Simulation summary

We ran r²SCAN+rVV10 on CuAuI2 (space group C2/m) and found that its magnetic moment is 0.00 μ_B/atom.